* SnGe7Te8 (R3m): r2SCAN and r2SCAN+rVV10 electronic permittivity 36.4, ionic permittivity 46.2, refractive index 6.04, birefringence 0.631, reflectance below the gap 0.512, electronic polarisability 98.3 Å³ per formula unit
* Si0.6875Ge0.3125/Si0.46875Ge0.53125 on Ge(110): HSE06+SOC electron barrier from the first layer into the second 0.151 eV, hole barrier from the first layer into the second -0.107 eV, calculated first layer's gap 0.853 eV, calculated second layer's gap 0.897 eV
* bismuth oxybromide (001) (P4/nmm) with an AlGaAs2 (001) (P-4m2) [zincblende (100)] overlayer: r2SCAN+rVV10 work of separation 0.361 J/m², shortest distance across 3.13 Å
* KTaO3/SrHfO3 on SrHfO3(001): a dielectric-dependent hybrid+SOC hole barrier from the first layer into the second 0.513 eV, calculated first layer's gap 3.568 eV, calculated second layer's gap 6.437 eV